Computed values

Compound; Space group; Method; Remark; Result
tetragonal Ag₂LiZn; No. 123; AM05; -; conventional cell volume (Z = 1) 59.31 Å³
AuLiBrI; P3m1; PET-MAD-S 1.6+D3(BJ) (machine-learned potential); -; "conventional cell volume 344.8 Å³; number of atoms in the cell 12"
hexagonal ZrZnCu; No. 187; DFT-r2SCAN; -; "conventional cell volume 47.55 Å³; number of atoms in the cell 3; volume per atom 15.85 Å³"
monoclinic Tl₃Bi₃Te₅Se; No. 8; DFT-r2SCAN; -; "conventional cell volume 845.2 Å³; number of formula units Z 2"
Ru4Pd4SbAs3; P-43m; DFT-PBEsol; -; conventional cell volume (12 atoms) 194.6 Å³
alpha-MgH2; P42/mnm; DFT-r2SCAN; -; conventional cell volume (6 atoms) 60.24 Å³
triclinic Sr₂Cu(HSeO₃)₂(SeO₃)₂; No. 2; DFT-r2SCAN; -; "conventional cell volume 299.5 Å³; number of atoms in the cell 21"
tetragonal MgNiN; No. 123; DFT-r2SCAN; -; "conventional cell volume 34.38 Å³; number of formula units Z 1; volume per atom 11.46 Å³"
rhombohedral Mg₁₁Ni₂Mn₇Ge₁₀O₄₀; No. 166; DFT-r2SCAN; -; conventional cell volume (hexagonal axes, 210 atoms) 2180 Å³
Ti2N2O; Cmc21; MACE-MPA-0 (machine-learned potential); -; "conventional cell volume 337.0 Å³; number of atoms in the cell 20"
rhombohedral MnGa₁₅As₁₅Te; No. 160; DFT-r2SCAN; -; "conventional cell volume (hexagonal axes) 2231 Å³; number of atoms in the cell 96"
orthorhombic Ca₂OBr₂; No. 65; DFT-PBE; -; conventional cell volume (Z = 2) 241.3 Å³
monoclinic Sn₃Te₄; No. 14; r2SCAN+rVV10; -; "conventional cell volume 460.2 Å³; number of formula units Z 2; volume per atom 32.87 Å³"
tetragonal ordered Ti₀.₅Zr₀.₅GeAs; No. 99; WC; -; "conventional cell volume 104.4 Å³; number of atoms in the cell 6"
Sr4Al4Si4H3; P3m1; DFT-PBEsol; -; "conventional cell volume 291.9 Å³; number of atoms in the cell 15; volume per atom 19.46 Å³"
GaSe; Fm-3m; DFT-HSE06; -; conventional cell volume (Z = 4) 164.4 Å³
cubic Sc₃ZnN; No. 221; DFT-PBEsol; -; "conventional cell volume 82.50 Å³; number of formula units Z 1"
monoclinic Mg₃Pb₃Zn₂S₈; No. 12; DFT-PBEsol; doubtful: the cell isn't fully relaxed; "conventional cell volume (32 atoms) 668.7 Å³; volume per atom 20.90 Å³"
InTe; Fm-3m; DFT-PBEsol; -; "conventional cell volume 232.4 Å³; number of formula units Z 4"
HfTi2Nb3C5N; Cm; MACE-MPA-0 (machine-learned potential); -; conventional cell volume (24 atoms) 265.9 Å³
WC-type NbN; P-6m2; DFT-PBEsol; -; conventional cell volume (Z = 1) 21.29 Å³
defect chalcopyrite ZnGa₂Te₄; No. 82; DFT-r2SCAN; -; "conventional cell volume 431.1 Å³; number of formula units Z 2"
tetragonal ordered Mg₀.₅Cd₀.₅Te; No. 115; DFT-PBEsol; -; "conventional cell volume (4 atoms) 134.3 Å³; volume per atom 33.57 Å³"
orthorhombic ThAu; No. 63; MACE-MPA-0 (machine-learned potential); -; conventional cell volume (8 atoms) 211.5 Å³